DFT (PBEsol) gives Lu2RhCoC2 in #47 a cell volume V (6 atoms) of 86.28 Å³ and a volume per atom of 14.38 Å³.

PET-OMAD-S (machine-learned potential) gives Ga5SeS4 in #71 a unit-cell volume of 361.9 Å³, a number of formula units Z of 2 and a volume per atom of 18.09 Å³.

r2SCAN meta-GGA predicts that CaBi2S4 in #63 has a cell volume V of 707.1 Å³ and a number of atoms in the cell of 28.

HSE06 hybrid DFT predicts that Ag2HgSiS2Se2 in #42 has a volume of the unit cell of 776.9 Å³ and a number of atoms in the cell of 32.

MACE-MPA-0+D3(BJ) (machine-learned potential) predicts that MgCdZnS3 in #1 has a unit cell volume (12 atoms) of 266.3 Å³.

r2SCAN meta-GGA predicts that Ba2AuGa3Ge4 in #115 has a volume of the conventional unit cell (Z = 1) of 228.0 Å³.

DFT (PBEsol) predicts that KF in Fm-3m has a conventional cell volume (8 atoms) of 149.7 Å³ and a volume per atom of 18.71 Å³.

CHGNet 0.3.0 (machine-learned potential) gives TiTa2NbO8 in #71 a unit-cell volume of 283.4 Å³ and a number of formula units Z of 2.

MACE-MPA-0 (machine-learned potential) gives HfZrNb2O8 in #89 a volume of the conventional unit cell of 135.2 Å³ and a number of formula units Z of 1.

r2SCAN meta-GGA predicts that Ir4Mn in C2/m has a conventional cell volume (10 atoms) of 141.2 Å³.

HSE06 hybrid DFT gives LiAgZnSiO4 in Pc a unit cell volume of 186.6 Å³, a number of atoms in the cell of 16 and a volume per atom of 11.66 Å³.

MACE-MPA-0 (machine-learned potential) predicts that SiSn in P63mc has a volume of the unit cell of 437.0 Å³ and a number of formula units Z of 8.

DFT-LDA predicts that Mg3Zn2S5 in #166 has a conventional cell volume (hexagonal axes) of 495.2 Å³ and a number of atoms in the cell of 30.

r²SCAN0 gives YMg16Si7O31F in #160 a unit cell volume (hexagonal axes) of 1604 Å³ and a number of formula units Z of 3.

r²SCAN+U predicts that Mg2VO3 in #12 has a conventional cell volume of 229.2 Å³ and a number of atoms in the cell of 24.

DFT (PBE) predicts that CoRuNi2Si4 in #6 has a volume of the conventional unit cell of 100.0 Å³ and a number of formula units Z of 1.

SG4 predicts that La4SnSe3 in I4/mmm has a unit cell volume of 461.9 Å³, a number of formula units Z of 2 and a volume per atom of 28.87 Å³.

AM05 predicts that diamond cubic Si in #227 has a cell volume (8 atoms) of 160.7 Å³.

DFT (PBE) predicts that Sr2SbF in P4/mmm has a unit cell volume of 120.3 Å³, a number of atoms in the cell of 4 and a volume per atom of 30.07 Å³.

r2SCAN meta-GGA predicts that NaUSe4 in #166 has a cell volume V (hexagonal axes, 18 atoms) of 470.6 Å³.

r2SCAN meta-GGA gives Au2S3 in #43 a unit-cell volume (40 atoms) of 835.2 Å³.

DFT (PBE) predicts that Cs2PtCl3I3 in #160 has a conventional cell volume (hexagonal axes) of 1084 Å³ and a number of atoms in the cell of 27.

PBE+U predicts that V2Ni2O3F9 in #5 has a volume of the unit cell of 441.0 Å³ and a number of formula units Z of 2.

r2SCAN meta-GGA predicts that HgPdTeO6 in #163 has a cell volume V (18 atoms) of 230.9 Å³.